Q: What does DFT-r2SCAN give for HfPd6Cu5 [Cmmm, #65]?
A: The bare Drude plasma energy is 4.71 eV, the unscreened plasma energy (minimum over polarisation directions) is 4.18 eV, the plasmonic figure of merit −ε′/ε″ at 633 nm is 0.06, the solar absorptivity of the opaque material is 39 %, the T_vis of a 10 nm film is 19 % and the hyperbolic bandwidth is 0.00 eV.

Q: What does r2SCAN+rVV10 give for BaPdAs [I41md]?
A: The bare Drude plasma energy is 3.12 eV, the unscreened plasma energy (minimum over polarisation directions) is 2.43 eV, the ħω of the lowest plasmon is 10.25 eV, the solar absorptivity of the opaque material is 58 %, the T_vis of a 10 nm film is 52 % and the hyperbolic bandwidth is 0.01 eV.

Task: estimate the DFT-r2SCAN result for ErRhGa [Pnma, #62].
Answer: bare Drude plasma energy 3.93 eV, unscreened plasma energy (minimum over polarisation directions) 2.15 eV, ħω of the lowest plasmon 14.68 eV, plasmonic figure of merit −ε′/ε″ at 633 nm 0.10, solar absorptivity of the opaque material 40 % and T_vis of a 10 nm film 28 %

Task: estimate the r2SCAN+rVV10 result for BiGe5Te4 [I4/mmm, #139].
Answer: bare Drude plasma energy 3.73 eV, unscreened plasma energy (minimum over polarisation directions) 3.07 eV, ħω of the lowest plasmon 5.70 eV, plasmonic figure of merit −ε′/ε″ at 633 nm 1.2, solar absorptivity of the opaque material 19 % and T_vis of a 10 nm film 10 %

Q: What does DFT-r2SCAN give for Hf2ZnIn [I4/mmm, #139]?
A: The bare Drude plasma energy is 4.60 eV, the unscreened plasma energy (minimum over polarisation directions) is 3.54 eV, the ħω of the lowest plasmon is 14.09 eV, the plasmonic figure of merit −ε′/ε″ at 633 nm is 0.00, the solar absorptivity of the opaque material is 44 % and the T_vis of a 10 nm film is 31 %.

Task: estimate the DFT-r2SCAN result for La8NiSn2 [C2/m, #12].
Answer: bare Drude plasma energy 1.97 eV, unscreened plasma energy (minimum over polarisation directions) 1.53 eV, ħω of the lowest plasmon 11.37 eV, plasmonic figure of merit −ε′/ε″ at 633 nm 0.09, solar absorptivity of the opaque material 40 % and T_vis of a 10 nm film 23 %

Task: estimate the DFT-r2SCAN result for ZrHg2In [P4/mmm].
Answer: bare Drude plasma energy 4.60 eV, unscreened plasma energy (minimum over polarisation directions) 4.33 eV, ħω of the lowest plasmon 11.97 eV, solar absorptivity of the opaque material 42 %, T_vis of a 10 nm film 14 % and hyperbolic bandwidth 0.00 eV

Q: What does DFT-r2SCAN give for CrIr [Cmmm]?
A: The bare Drude plasma energy is 3.63 eV, the unscreened plasma energy (minimum over polarisation directions) is 2.64 eV, the ħω of the lowest plasmon is 12.20 eV, the solar absorptivity of the opaque material is 40 %, the T_vis of a 10 nm film is 12 % and the hyperbolic bandwidth is 0.00 eV.

Q: What does r2SCAN+rVV10 give for SrZnBi2 [I4/mmm, #139]?
A: The bare Drude plasma energy is 4.06 eV, the unscreened plasma energy (minimum over polarisation directions) is 0.71 eV, the ħω of the lowest plasmon is 12.63 eV, the solar absorptivity of the opaque material is 48 %, the T_vis of a 10 nm film is 30 % and the hyperbolic bandwidth is 1.12 eV.

Task: estimate the DFT-r2SCAN result for Pd8Al2Sn [Immm, #71].
Answer: bare Drude plasma energy 5.16 eV, unscreened plasma energy (minimum over polarisation directions) 4.87 eV, plasmonic figure of merit −ε′/ε″ at 633 nm 0.37, solar absorptivity of the opaque material 34 %, T_vis of a 10 nm film 23 % and hyperbolic bandwidth 0.00 eV

Q: What does DFT-r2SCAN give for Sc3CoGa3Sn2 [P-62m, #189]?
A: The bare Drude plasma energy is 3.03 eV, the unscreened plasma energy (minimum over polarisation directions) is 2.79 eV, the ħω of the lowest plasmon is 14.74 eV, the solar absorptivity of the opaque material is 48 %, the T_vis of a 10 nm film is 19 % and the hyperbolic bandwidth is 0.00 eV.

Q: What does DFT-r2SCAN give for Nb7P4 [C2/m, #12]?
A: The bare Drude plasma energy is 2.69 eV, the unscreened plasma energy (minimum over polarisation directions) is 2.49 eV, the ħω of the lowest plasmon is 21.71 eV, the solar absorptivity of the opaque material is 39 %, the T_vis of a 10 nm film is 20 % and the hyperbolic bandwidth is 0.00 eV.

Q: What does DFT-r2SCAN give for Ca6Si2Bi [Immm]?
A: The bare Drude plasma energy is 0.95 eV, the ħω of the lowest plasmon is 11.86 eV, the solar absorptivity of the opaque material is 58 %, the T_vis of a 10 nm film is 32 %, the hyperbolic bandwidth is 0.00 eV and the mean ε2 over 800–2500 nm (interband only, no Drude term) is 10.

Q: What does DFT-r2SCAN give for NiRhBi2 [P-3m1]?
A: The bare Drude plasma energy is 6.11 eV, the unscreened plasma energy (minimum over polarisation directions) is 5.09 eV, the ħω of the lowest plasmon is 16.02 eV, the plasmonic figure of merit −ε′/ε″ at 633 nm is 0.45, the solar absorptivity of the opaque material is 34 % and the T_vis of a 10 nm film is 31 %.

Task: estimate the DFT-r2SCAN result for BaAg2Sn2 [I4/mmm].
Answer: bare Drude plasma energy 6.01 eV, unscreened plasma energy (minimum over polarisation directions) 3.89 eV, ħω of the lowest plasmon 10.45 eV, plasmonic figure of merit −ε′/ε″ at 633 nm 0.97, solar absorptivity of the opaque material 33 % and T_vis of a 10 nm film 46 %

Task: estimate the DFT-r2SCAN result for CaScMg4 [C2/m, #12].
Answer: bare Drude plasma energy 4.18 eV, unscreened plasma energy (minimum over polarisation directions) 3.96 eV, ħω of the lowest plasmon 10.77 eV, plasmonic figure of merit −ε′/ε″ at 633 nm 0.45, solar absorptivity of the opaque material 32 % and T_vis of a 10 nm film 26 %

Q: What does DFT-r2SCAN give for Y3RuGa3Si2 [P-62m, #189]?
A: The bare Drude plasma energy is 2.49 eV, the unscreened plasma energy (minimum over polarisation directions) is 2.32 eV, the ħω of the lowest plasmon is 14.96 eV, the solar absorptivity of the opaque material is 50 %, the T_vis of a 10 nm film is 23 % and the hyperbolic bandwidth is 0.00 eV.

Q: What does DFT-r2SCAN give for La2NiRh2Si3 [Amm2]?
A: The bare Drude plasma energy is 3.16 eV, the unscreened plasma energy (minimum over polarisation directions) is 2.73 eV, the ħω of the lowest plasmon is 14.79 eV, the solar absorptivity of the opaque material is 47 %, the T_vis of a 10 nm film is 31 % and the hyperbolic bandwidth is 0.00 eV.

Task: estimate the DFT-r2SCAN result for ZrIn2 [Cmmm, #65].
Answer: bare Drude plasma energy 3.78 eV, unscreened plasma energy (minimum over polarisation directions) 3.04 eV, ħω of the lowest plasmon 13.54 eV, solar absorptivity of the opaque material 44 %, T_vis of a 10 nm film 19 % and hyperbolic bandwidth 0.00 eV

Q: What does DFT-r2SCAN give for Ta6Nb5Al [Immm, #71]?
A: The bare Drude plasma energy is 3.26 eV, the unscreened plasma energy (minimum over polarisation directions) is 2.75 eV, the ħω of the lowest plasmon is 21.11 eV, the plasmonic figure of merit −ε′/ε″ at 633 nm is 0.61, the solar absorptivity of the opaque material is 32 % and the T_vis of a 10 nm film is 28 %.

Task: estimate the DFT-r2SCAN result for MgAgGa2 [C2/c, #15].
Answer: bare Drude plasma energy 6.30 eV, unscreened plasma energy (minimum over polarisation directions) 5.75 eV, ħω of the lowest plasmon 11.90 eV, plasmonic figure of merit −ε′/ε″ at 633 nm 1.0, solar absorptivity of the opaque material 21 % and T_vis of a 10 nm film 15 %

Q: What does DFT-r2SCAN give for FeCoAl2 [Pmma, #51]?
A: The bare Drude plasma energy is 3.85 eV, the unscreened plasma energy (minimum over polarisation directions) is 3.13 eV, the solar absorptivity of the opaque material is 47 %, the T_vis of a 10 nm film is 28 % and the mean ε2 over 800–2500 nm (interband only, no Drude term) is 26.

Task: estimate the DFT-r2SCAN result for TiTaNb2 [P4/mmm].
Answer: bare Drude plasma energy 6.82 eV, unscreened plasma energy (minimum over polarisation directions) 6.76 eV, ħω of the lowest plasmon 13.71 eV, plasmonic figure of merit −ε′/ε″ at 633 nm 0.51, solar absorptivity of the opaque material 32 % and T_vis of a 10 nm film 35 %

Q: What does DFT-r2SCAN give for CoPd2Cu [R-3m, #166]?
A: The bare Drude plasma energy is 6.51 eV, the unscreened plasma energy (minimum over polarisation directions) is 5.90 eV, the plasmonic figure of merit −ε′/ε″ at 633 nm is 0.48, the solar absorptivity of the opaque material is 30 %, the T_vis of a 10 nm film is 20 % and the hyperbolic bandwidth is 0.00 eV.